Simulation summary

* Cs<sub>2</sub>Ti<sub>2</sub>S<sub>9</sub> in No. 146: r²SCAN+rVV10 electron density-of-states effective mass 4.0 m_0, N<sub>c</sub> at 300 K 2e+20 cm⁻³, energy separation to the next conduction band 0.09 eV, m<sub>h</sub>* 1.7 m_0, hole DOS effective mass 8.2 m_0, valence band effective density of states N<sub>v</sub> at 300 K 5.9e+20 cm⁻³
* gadolinium orthoferrite in No. 62: rev-vdW-DF2, under hydrostatic pressure compression modulus 174 GPa [measured: bulk modulus = 182 GPa (GdFeO3-type perovskite, isothermal, from high-pressure compression)]
* Mg<sub>2</sub>HfPd<sub>3</sub> in No. 65: r2SCAN meta-GGA ε<sub>1</sub> at 633 nm -8.0, dielectric loss factor ε″ at 633 nm wavelength 17
* Ti4Al2CN in P-3m1: r2SCAN meta-GGA ε<sub>1</sub> at 633 nm 6.8, dielectric loss factor ε″ at 633 nm wavelength 15
* amorphous TiO2, interstitial H, mean over sites: r2SCAN meta-GGA (remark: the same calculation in HSE06 failed its lab check; a learned potential made the glass) (+1/0) CTL above the VBM 2.99 eV, (0/-1) CTL above the VBM 3.08 eV, (+1/-1) CTL above the VBM 3.03 eV
* YNiRh in No. 187: HISS wavenumber of the lowest-lying optical phonon at the Brillouin zone centre (negative if imaginary) 125.0 cm-1
* Y<sub>3</sub>CuSnS<sub>7</sub> in No. 173, +1% biaxial strain in the (0001) plane: HSE12s calculated lowest direct bandgap 2.743 eV
* C6H4BrAsO2 in P1, at 2 GPa: HSE06+D3 cell volume per atom 12.2 A^3/atom
* LiYbW<sub>2</sub>O<sub>8</sub> in No. 13: revPBE magnetic moment 0.08 Bohr magnetons per atom
* GaB<sub>4</sub>As<sub>3</sub>PSb in No. 1, at 3 GPa: HSE06 hybrid DFT (remark: doubtful) electron effective mass 0.29 m_0
* film of ScNiSb (110) (F-43m) on KBiS<sub>2</sub> (10-14) (R-3m): r²SCAN+rVV10 ideal work of separation 1.07 J/m², minimum distance across the interface d<sub>min</sub> 2.51 Å, interface dipole potential step ΔV 0.984 eV
* film of AgCu<sub>2</sub>PS<sub>4</sub> (010) (Pmn2<sub>1</sub>) on 6H SiC (10-10): r²SCAN+rVV10 minimum distance across the interface d<sub>min</sub> 1.83 Å, interface dipole potential step ΔV 0.204 eV